First-principles data

* Sr3MgGa3 (Cmcm): r2SCAN electrons per atom (filled shells, Ga 4s) 1.5, band centre from the Fermi level (filled shells, Ga 4s) -5.88 eV, electrons per atom (filled shells, Ga 4p) 3.0, band centre from the Fermi level (filled shells, Ga 4p) -1.52 eV